Calculated properties

monoclinic La3B2N3 in P2/m, #10; DFT (PBEsol); conventional cell volume 129.8 Å³; number of atoms in the cell 8
cubic WFeSi in F-43m, #216; r2SCAN+rVV10; unit cell volume (Z = 4) 166.4 Å³
cubic BeZn3Se4 in P-43m, #215; PET-OMAD-S (machine-learned potential); volume of the unit cell 167.2 Å³; number of formula units Z 1
orthorhombic NaCa3B8C12 in Pmm2, #25; DFT (r2SCAN); cell volume V (Z = 1) 273.1 Å³
orthorhombic Ag2GeS3 in Cmc21, #36; vdW-DF-cx; unit-cell volume 523.7 Å³; number of atoms in the cell 24; volume per atom 21.82 Å³
tetragonal Zn4SbAsI2 in I-4, #82; hybrid DFT (HSE06); conventional cell volume 478.1 Å³; number of atoms in the cell 16
rhombohedral GeP in R-3m, #166; DFT (r2SCAN); conventional cell volume (hexagonal axes, 12 atoms) 272.6 Å³; volume per atom 22.72 Å³
monoclinic Sr2GaGeN in P21/m, #11; DFT (r2SCAN); volume of the conventional unit cell (Z = 2) 233.6 Å³
monoclinic Cd2Ge2As3P in C2, #5; DFT (r2SCAN); unit cell volume 392.9 Å³; number of atoms in the cell 16
rhombohedral IrSi64 in R-3m, #166; DFT (r2SCAN); conventional cell volume (hexagonal axes) 3908 Å³; number of formula units Z 3; volume per atom 20.04 Å³
skutterudite IrAs3; LAK; conventional cell volume 637.4 Å³; number of atoms in the cell 32
zinc-blende SnGe; DFT (PBE); volume of the unit cell 244.2 Å³; number of formula units Z 4
CdI2-type SnSe2; DFT-LDA; cell volume V 73.94 Å³; number of formula units Z 1
In2PSb in P3m1; MACE-MPA-0 (machine-learned potential); conventional cell volume 124.6 Å³; number of formula units Z 1
monoclinic Ni2Cu in C2/c, #15; DFT (r2SCAN); conventional cell volume (12 atoms) 129.6 Å³
MnMoO(PO4) in C2/c; DFT (r2SCAN); unit cell volume (32 atoms) 387.5 Å³
tetragonal KAcSn2O6 in P4/mmm, #123; r2SCAN+rVV10; cell volume V 135.6 Å³; number of formula units Z 1
Sr3TeO6 in R-3; CHGNet 0.3.0 (machine-learned potential); unit-cell volume (hexagonal axes) 465.4 Å³; number of atoms in the cell 30; volume per atom 15.51 Å³
AuSbF8 in P-1; r2SCAN+D4; unit cell volume 299.2 Å³; number of formula units Z 2; volume per atom 14.96 Å³
rhombohedral GaSiP in R3m, #160; MACE-MPA-0 (machine-learned potential); unit cell volume (hexagonal axes) 372.3 Å³; number of formula units Z 6
orthorhombic Ba3Au2Zn in Pnma, #62; DFT (r2SCAN); unit cell volume (24 atoms) 832.6 Å³
monoclinic Zr4CN3 in C2/m, #12; vdW-DF-cx; conventional cell volume 195.1 Å³; number of formula units Z 2; volume per atom 12.19 Å³
La3Ga3Al2SnO14 in P321; DFT (r2SCAN); conventional cell volume (23 atoms) 302.2 Å³
cubic CoPtAl in F-43m, #216; SevenNet-0 (machine-learned potential); conventional cell volume (Z = 4) 203.4 Å³; volume per atom 16.95 Å³
tetragonal CaAu2Ag2 in I4/mmm, #139; PET-OMat-S (machine-learned potential); volume of the unit cell (Z = 2) 219.9 Å³
orthorhombic NaLiCu2Br4 in I222, #23; DFT (PBEsol) (remark: doubtful: it relaxed to a cell whose proportions differ from the given one's by over 8%); cell volume 394.3 Å³; number of formula units Z 2; volume per atom 24.64 Å³
orthorhombic BaFe2Se3 in Pnma, #62; DFT-LDA; cell volume V 497.5 Å³; number of formula units Z 4; volume per atom 20.73 Å³
trigonal PtS2 in P-3m1, #164; GFN1-xTB (tight binding); volume of the unit cell 48.73 Å³; number of formula units Z 1; volume per atom 16.24 Å³
trigonal In4B2As5Sb in P3m1, #156; DFT-LDA; unit cell volume 280.0 Å³; number of formula units Z 1
α-LiGaO2 in R-3m; MACE-MPA-0 (machine-learned potential); unit-cell volume (hexagonal axes) 109.0 Å³; number of formula units Z 3
omega-phase Zr; DFT (PBEsol); unit cell volume (3 atoms) 66.32 Å³
orthorhombic C6H7O2P in Pna21, #33; r2SCAN+rVV10; cell volume (Z = 4) 608.0 Å³; volume per atom 9.500 Å³